RbNbO$_{3}$ (space group P-1) was studied in r2SCAN meta-GGA, where its self-trapped electron level depth equals 1.51 eV, its self-trapping energy of the electron polaron equals 0.63 eV and its E$_{CBM}$ − E$_{level}$ for an electron self-trapped on niobium equals 1.51 eV.